Computed values

r2SCAN meta-GGA predicts that amorphous Si36Ta29Al27Ti8 oxide (remark: a learned potential made the glass) has a formation energy of -2.981 eV/atom.

r2SCAN meta-GGA predicts that Cl5 Dy3 S2 in #62 has a maximum phonon wavenumber of 342 cm^-1, a maximum ω_LO(Γ) of 342 cm^-1, a phonon band centre of 166 cm^-1, a Debye temp. (from avg. phonon frequency) of 318 K, a widest gap in the phonon density of states of 0 cm^-1 and a vibrational zero-point energy of 30.8 meV atom⁻¹.

DFT (PBEsol) predicts that NbCuAl in Imma (on the lattice of ZrCuAl) has a polycrystalline shear modulus in the Voigt-Reuss-Hill approximation of 74.72 GPa, a Young's modulus (Voigt–Reuss–Hill average) of 181.2 GPa, a Poisson's ratio ν_H in the Hill approximation of 0.212, a longitudinal wave speed c_L in a polycrystal of 5.653 km s⁻¹, a transverse elastic wave velocity in the polycrystal of 3.417 km s⁻¹ and a Debye temperature (elastic) of 447.5 K.

r2SCAN meta-GGA gives LaPdAg2 in Cmcm a bulk elastic modulus of 87 GPa.

r2SCAN meta-GGA predicts that Ag1 Ba1 Ge2 Pd1 in #119 has a Bader partial charge averaged over Ba sites of 1.28 e, a Bader partial charge averaged over Pd sites of -0.52 e, a Bader partial charge averaged over Ag sites of -0.24 e and a Bader partial charge averaged over Ge sites of -0.26 e.

r2SCAN meta-GGA gives Ba3In9Bi2 in Immm a L* (CIELAB colour) of 82, an a* (CIELAB colour) of 1, a CIE b* of 0.00 and a C* of 1.

r²SCAN+U gives Na3NpF7 in Cm a net magnetic moment μ of 0.3 Bohr magnetons per atom.

r2SCAN meta-GGA gives Ag1 Al12 O18 in #10 a net magnetic moment μ of 0.0 Bohr magnetons per atom.

r2SCAN meta-GGA predicts that the (011) monoclinic LaPO4 surface (O-terminated, with O and La beneath) has an outward relaxation of surface O atoms relative to the slab center of -0.01 angstrom.

r²SCAN+U+rVV10 predicts that Br4 Cu1 Na1 Rb1 in #2 has an electron occupation of the 4p subshell per rubidium atom of 6.0, a rubidium 4p band centre (filled states only, valence band top at zero) of -9.40 eV, an electron occupation of the 3d subshell per copper atom of 9.5, a copper 3d band centre (filled states only, valence band top at zero) of -3.22 eV, an electron occupation of the 4p subshell per bromine atom of 5.6 and a bromine 4p band centre (filled states only, valence band top at zero) of -1.34 eV.

r2SCAN meta-GGA gives Ca3 Li4 N6 Si2 in #12 a dominant Raman mode frequency of 583 cm^-1, a strongest Raman peak area as % of total spectral area of 20, an absolute Raman efficiency of the dominant peak of 52 ×10⁻⁹ per cm per sr, a sum of the scattering efficiencies of all Raman lines of 260 ×10⁻⁹ per cm per sr and a mean ε_∞ of 4.61.

r2SCAN meta-GGA predicts that Co1 La1 Sb3 in #57 has a net magnetic moment μ of 0.1 Bohr magnetons per atom.

r²SCAN+SOC predicts that hole transport in monoclinic SiAs (remark: The undoped crystal's own electrons and holes change the coefficient by 10 μV/K or more up to 10¹⁸ per cm³ at 900 K, and the second set's often at heavier doping and lower temperature too. Those values hang on the gap, and on giving electrons and holes the same relaxation time. r2SCAN usually makes a gap too narrow. HSE06 gives these bands a gap of 1.52 eV) has a Seebeck coefficient S at T = 900 K and doping concentration 1e+18 cm⁻³ of 611 μV/K, a Seebeck coefficient S at T = 900 K and doping concentration 1e+19 cm⁻³ of 432 μV/K, a Seebeck coefficient S at T = 900 K and doping concentration 1e+20 cm⁻³ of 233 μV/K and a Seebeck coefficient S at T = 900 K and doping concentration 1e+21 cm⁻³ of 59 μV/K.

HSE06 hybrid DFT predicts that Ag2 Mg1 S1 Se3 Si1 in #8 has a computed min. direct gap of 2.02 eV.

r²SCAN+rVV10 gives LaYO3(110) with a CaPtF6(01-12) overlayer a work of separation of 0.94 J m⁻², a shortest interfacial contact distance of 2.15 angstrom and an interfacial dipole of 2.28 eV.

HSE06 hybrid DFT gives Ag2 Cu3 Sr1 in #44 an electronic DOS in a window of about ±0.4 eV centered on the Fermi energy of 0.340 states/eV per atom, a frequency of the highest optical mode at Γ in the computed cell of 216.5 cm^-1 and an enthalpy of mixing ΔH_mix from the F-43m end members SrAg5 and SrCu5 of 42.46 meV atom⁻¹.

r²SCAN shifted to the HSE06 gap gives Bi1 K1 O5 Ra2 in #71 a static refractive index n(0) of 1.99, a clamped-ion dielectric permittivity ε(∞) of 3.95, a refractive index at 589 nm of 2.07, an optical anisotropy Δn in the long-wavelength limit of 0.064, a birefringence (λ = 589 nm) of 0.083 and an E_onset (direct absorption, α = 1/μm) of 3.07 eV.

r2SCAN meta-GGA predicts that Ag1 Ga3 Pt12 in #123 has a L* (CIELAB colour) of 84, an a* (CIELAB colour) of -2, a CIE b* of 3 and a C* of 4.

r2SCAN meta-GGA gives Bi1 Cu2 Pd5 in #139 an electron occupation of the 4d subshell per palladium atom of 9.4, a centroid of the occupied Pd 4d PDOS (E_F = 0) of -2.80 eV, an electron occupation of the 3d subshell per copper atom of 9.8, a centroid of the occupied Cu 3d PDOS (E_F = 0) of -2.29 eV, an electron occupation of the 6s subshell per bismuth atom of 1.7 and a centroid of the occupied Bi 6s PDOS (E_F = 0) of -11.56 eV.

r²SCAN+rVV10 predicts that Ba2 Bi2 Ga3 in #12 has a mean imaginary dielectric constant ε₂ due to interband transitions at wavelengths of 800 to 2500 nm of 16.

r²SCAN+rVV10 predicts that As2 Li1 Rb2 Sn1 in #72 has a Li–As nearest-neighbor distance of 2.79 angstrom, a Sn–As nearest-neighbor distance of 2.80 angstrom and a Rb–As nearest-neighbor distance of 3.47 angstrom.

r2SCAN meta-GGA predicts that C1 Sc1 Se1 Zr1 in #164 (remark: metallic, and in good metals electrons carry most of the heat) has a K/μ of 1.39, a P-wave velocity V_P of 6.91 km s⁻¹, a transverse elastic wave velocity v_t of 4.18 km s⁻¹, a Debye velocity of 4.62 km s⁻¹, a Debye temperature (Θ_D) of 541 K and a lower limit of lattice thermal conductivity of 1.3 W m⁻¹ K⁻¹.

r²SCAN+U+rVV10 gives Ca1 Cl5 Mn1 Na1 in #15 an E(VB) − E(VB−1) in the spin channel of the valence-band maximum of 0.01 eV.

r2SCAN meta-GGA predicts that Ir1 Ni1 Sr1 Zn1 in #160 has an elastic stiffness C11 of 202 GPa, an elastic stiffness C12 of 95.3 GPa, an elastic stiffness C13 of 26.0 GPa, an elastic stiffness C33 of 113 GPa, an elastic stiffness C44 of 14.5 GPa and an elastic stiffness C14 of 10.0 GPa.

r2SCAN meta-GGA predicts that B4 Ga3 La1 O12 in #155 (at 600 K) has a phonon thermal conductivity in the a direction inside one 100 nm grain of 2.6 W m⁻¹ K⁻¹, a b-axis lattice thermal conductivity of a single 100 nm grain of 2.6 W m⁻¹ K⁻¹ and a grain-interior phonon thermal conductivity parallel to c at 100 nm grain size of 2.4 W m⁻¹ K⁻¹.

r2SCAN meta-GGA gives Ba5 Sr2 Zn1 in #55 a Bader partial charge averaged over Ba sites of 0.26 e, a Bader partial charge averaged over Sr sites of 0.38 e and a Bader partial charge averaged over Zn sites of -1.91 e.

r²SCAN+U predicts that Co2 Ge3 O12 Ta1 in #35 has a shear modulus of 127 GPa and a modulus of elasticity in tension of 322 GPa.

GW (G0W0@r²SCAN) gives chalcopyrite CuGaSe2 a quasiparticle renormalization factor Z at the VBM of 0.69 and a quasiparticle weight at the conduction band minimum of 0.76.

r²SCAN+rVV10 predicts that Br1 Hg2 P1 in #51 has a computed spin-orbit-corrected direct band-gap energy of 1.47 eV.

r²SCAN+rVV10 predicts that melt-quenched amorphous Ta0.54Nb0.46O2.5 (remark: a learned potential made the glass; the cells have voids) has a site-averaged Nb Born charge of 6.12 e, a site-averaged O Born charge of -2.47 e and a site-averaged Ta Born charge of 6.25 e.

r2SCAN meta-GGA gives the (110) B2 YIn surface (YIn-terminated, with YIn beneath) a surface energy of 0.9 J m⁻².

r²SCAN with HSE06 band edges predicts that interstitial Sc in Bi3ScO6 in R-3 (in the growth that favours it most) (remark: further charges may be stable) has a formation energy with the Fermi level at midgap of 2.49 eV.